First-principles data

We ran PET-OMat-S (machine-learned potential) on orthorhombic zinc tin sulfide (ZnSnS2) in Pmmm and found that its unit cell volume (12 atoms) is 249.3 Å³.

We ran HISS on tetragonal beryllium zinc cadmium selenide (Be2ZnCdSe4) in I-4 and found that its unit cell volume is 332.3 Å³ and its number of atoms in the cell is 16.

When NbVN2 in P-6 is calculated with r²SCAN, the unit cell volume (12 atoms) is 116.7 Å³ and the volume per atom is 9.729 Å³.

When cubic calcium carbide (Ca2C) in Fm-3m is calculated with r²SCAN, the unit cell volume is 246.7 Å³ and the number of formula units Z is 4.